First-principles data

Compound	Space group	Method	Remark	Result
monoclinic WTi₃O₈	P2/m, no. 10	PET-OMat-S (machine-learned potential)	-	unit-cell volume 133.4 Å³; number of formula units Z 1
orthorhombic Ti₄Ni₂As₃	Amm2, no. 38	DFT (r2SCAN)	-	unit cell volume 258.7 Å³; number of formula units Z 2
cubic TaWTi₂	F4̄3m, no. 216	DFT (r2SCAN)	doubtful	unit-cell volume (16 atoms) 270.4 Å³
C6H8N3O5Re	P-1	HSE06+D3(BJ)	-	volume of the unit cell 471.5 Å³; number of formula units Z 2
monoclinic CdMn₂ZnSe₄	Pm, no. 6	DFT-PBE	-	unit-cell volume (8 atoms) 204.9 Å³
BaCu2O4	P4/mnc	r2SCAN+U	-	unit cell volume (14 atoms) 220.4 Å³
LiPt	Pm-3m	DFT-PBE	-	cell volume 25.72 Å³; number of atoms in the cell 2
MgZnCl4	C2/m	PBE+D3	-	conventional cell volume 264.5 Å³; number of formula units Z 2; volume per atom 22.04 Å³
monoclinic KTlPb₂S₃	Cc, no. 9	r2SCAN+rVV10	-	cell volume V (Z = 4) 833.6 Å³
alpha-Zn2V2O7	C2/c	DFT-PBEsol	-	volume of the unit cell 582.9 Å³; number of formula units Z 4
TiO2(B)	C2/m	PET-OMat-S (machine-learned potential)	-	volume of the conventional unit cell (24 atoms) 293.5 Å³
hcp titanium	-	DFT (LDA)	-	cell volume (2 atoms) 32.23 Å³